Calculated properties

r2SCAN+rVV10 predicts that rhombohedral HfP2S6 (space group R3, No. 146) (absolute temperature 300 K) has a median speed (heat carriers along the best direction) of 2.1 km/s and a median lifetime (heat carriers along the best direction) of 24 ps. r²SCAN predicts that monoclinic RbLu(SO4)2 (space group P2/c, No. 13) (absolute temperature 600 K) has a median speed (heat carriers) of 2.1 km/s. r2SCAN+rVV10 predicts that tetragonal SmOBr (space group P4/nmm, No. 129) (absolute temperature 300 K) has a median speed (heat carriers along the worst direction) of 1.0 km/s and a median lifetime (heat carriers along the worst direction) of 7.0 ps. r2SCAN+rVV10 gives monoclinic RhBr3 (space group C2/m, No. 12) (absolute temperature 600 K) a median speed (heat carriers along the best direction) of 1.6 km/s and a median lifetime (heat carriers along the best direction) of 8.8 ps. r²SCAN gives triclinic CuWO4 (space group P-1) (at 600 K) a median speed (heat carriers along the best direction) of 2.1 km/s and a median lifetime (heat carriers along the best direction) of 4.9 ps. r2SCAN+rVV10 predicts that WMoSe2S2 (space group P-3m1) (at 300 K) has a median speed (heat carriers along the best direction) of 2.5 km/s and a median lifetime (heat carriers along the best direction) of 55 ps. r2SCAN+rVV10 predicts that PbSnS3 (space group Pnma) (at 600 K) has a median speed (heat carriers along the best direction) of 1.4 km/s and a median lifetime (heat carriers along the best direction) of 4.1 ps. r2SCAN+rVV10 predicts that orthorhombic Sc2Te3 (space group Immm, No. 71) (absolute temperature 300 K) has a median speed (heat carriers along the best direction) of 1.7 km/s and a median lifetime (heat carriers along the best direction) of 21 ps. r²SCAN gives monoclinic RbSbO2 (space group C2/c, No. 15) (absolute temperature 300 K) a median speed (heat carriers along the best direction) of 2.0 km/s and a median lifetime (heat carriers along the best direction) of 4.7 ps. r2SCAN+rVV10 predicts that monoclinic PdSO3 (space group P21/m, No. 11) (absolute temperature 300 K) has a median speed (heat carriers along the best direction) of 3.0 km/s. r2SCAN+rVV10 gives monoclinic RbIn3S5 (space group P2/m, No. 10) (absolute temperature 300 K) a median speed (heat carriers along the best direction) of 1.5 km/s and a median lifetime (heat carriers along the best direction) of 2.0 ps. r²SCAN predicts that tetragonal Ba2Cu3O4F2 (space group I4/mmm, No. 139) (absolute temperature 300 K) has a median speed (heat carriers along the best direction) of 2.1 km/s and a median lifetime (heat carriers along the best direction) of 1.0 ps. r2SCAN+rVV10 predicts that monoclinic PtGeS3 (space group C2/m, No. 12) (absolute temperature 600 K) has a median speed (heat carriers along the worst direction) of 0.90 km/s and a median lifetime (heat carriers along the worst direction) of 15 ps. r2SCAN+U predicts that monoclinic Mn(SeO3)2 (space group P21/c, No. 14) (absolute temperature 300 K) has a median speed (heat carriers along the worst direction) of 1.8 km/s and a median lifetime (heat carriers along the worst direction) of 27 ps. r2SCAN+rVV10 gives orthorhombic GeS2 (space group Fdd2) (at 600 K) a median speed (heat carriers along the best direction) of 1.3 km/s and a median lifetime (heat carriers along the best direction) of 1.7 ps. r2SCAN+rVV10 predicts that YPSe3S (space group P-1) (at 600 K) has a median speed (heat carriers along the best direction) of 1.5 km/s and a median lifetime (heat carriers along the best direction) of 6.2 ps. r2SCAN+U predicts that CsCr(CO3)2 (space group R-3) (at 600 K) has a median speed (heat carriers along the worst direction) of 2.1 km/s and a median lifetime (heat carriers along the worst direction) of 6.4 ps. r2SCAN+rVV10 predicts that rhombohedral ScSb3Te6 (space group R-3m, No. 166) (absolute temperature 300 K) has a median speed (heat carriers along the best direction) of 1.3 km/s and a median lifetime (heat carriers along the best direction) of 20 ps. r2SCAN+rVV10 predicts that orthorhombic SiP2 (space group Pnma, No. 62) (absolute temperature 300 K) has a median speed (heat carriers along the best direction) of 3.3 km/s and a median lifetime (heat carriers along the best direction) of 38 ps. r2SCAN+rVV10 gives HfSe2 (space group R-3m) (at 300 K) a median speed (heat carriers along the best direction) of 2.2 km/s and a median lifetime (heat carriers along the best direction) of 24 ps. r2SCAN+rVV10 gives monoclinic InSbSe (space group Cm, No. 8) (absolute temperature 300 K) a median speed (heat carriers along the best direction) of 1.3 km/s and a median lifetime (heat carriers along the best direction) of 24 ps. r2SCAN+U predicts that monoclinic SrCo2O4 (space group P21/m, No. 11) (absolute temperature 600 K) has a median speed (heat carriers along the best direction) of 3.2 km/s and a median lifetime (heat carriers along the best direction) of 3.4 ps. r²SCAN gives tetragonal La2O2Te (space group I4/mmm, No. 139) (absolute temperature 300 K) a median speed (heat carriers along the worst direction) of 1.7 km/s and a median lifetime (heat carriers along the worst direction) of 21 ps. r2SCAN+rVV10 predicts that orthorhombic Rb2CuVS4 (space group Fddd, No. 70) (absolute temperature 600 K) has a median speed (heat carriers along the best direction) of 1.9 km/s and a median lifetime (heat carriers along the best direction) of 1.3 ps. r²SCAN gives Zn3InAlO6 (space group R3m) (at 300 K) a median speed (heat carriers along the worst direction) of 2.6 km/s and a median lifetime (heat carriers along the worst direction) of 58 ps. r2SCAN+rVV10 predicts that Ge8Se7S (space group P-1) (at 300 K) has a median speed (heat carriers along the worst direction) of 1.2 km/s and a median lifetime (heat carriers along the worst direction) of 33 ps. r²SCAN predicts that monoclinic Ga4SiO8 (space group C2/m, No. 12) (absolute temperature 300 K) has a median speed (heat carriers along the worst direction) of 2.9 km/s and a median lifetime (heat carriers along the worst direction) of 12 ps. r2SCAN+U predicts that FeSbO4 (space group Cmmm) (at 600 K) has a median speed (heat carriers along the worst direction) of 2.7 km/s and a median lifetime (heat carriers along the worst direction) of 5.6 ps. r2SCAN+rVV10 gives rhombohedral BiSiTe3 (space group R-3, No. 148) (absolute temperature 300 K) a median speed (heat carriers along the best direction) of 1.2 km/s and a median lifetime (heat carriers along the best direction) of 26 ps. r2SCAN+rVV10 gives rhombohedral CrHf3Se8 (space group R-3m, No. 166) (absolute temperature 300 K) a median speed (heat carriers along the best direction) of 1.9 km/s and a median lifetime (heat carriers along the best direction) of 30 ps. r²SCAN predicts that α-NdB3O6 (absolute temperature 300 K) has a median speed (heat carriers along the worst direction) of 2.5 km/s and a median lifetime (heat carriers along the worst direction) of 6.4 ps. r2SCAN+rVV10 predicts that trigonal BiTeI (space group P3m1, No. 156) (absolute temperature 300 K) has a median speed (heat carriers along the best direction) of 0.99 km/s and a median lifetime (heat carriers along the best direction) of 16 ps.